- Au₃GdO₆ (space group I4₁/a), gap: HSE06, wavelength: 1064, thickness: 500: r2SCAN calculated Kane energy parameter of the lowest vertical band-to-band transition 0.00 eV
- SnMnCaO₄ (space group Pnma): r²SCAN+U calculated Kane energy parameter of the lowest vertical band-to-band transition 0.04 eV, calculated absorption onset relative to the band gap 0.80 eV, birefringence Δn at 589 nm 0.071, index of refraction at 589 nm 2.10
- YGeSiH₄BrF₂ (space group P2/m): r2SCAN calculated Kane energy parameter of the lowest vertical band-to-band transition 0.00 eV
- Na₂S₃ (space group C2/c), gap: HSE06, wavelength: 589, thickness: 500: r²SCAN+rVV10 calculated Kane energy parameter of the lowest vertical band-to-band transition 0.00 eV